Simulation summary

tetragonal BaAlAu2Zn (space group I-4m2)
functional: MACE-MPA-0 (machine-learned potential)
unit cell volume: 236.9 Å³
number of formula units Z: 2

tetragonal Al2CTe (space group I-42d)
functional: DFT (r2SCAN)
unit cell volume: 298.7 Å³
number of atoms in the cell: 16

HfRuIrGa (space group F-43m)
functional: TM
conventional cell volume (Z = 4): 242.1 Å³
volume per atom: 15.13 Å³

triclinic Mn3GeS7 (space group P1)
functional: r²SCAN+rVV10
cell volume: 227.0 Å³
number of atoms in the cell: 11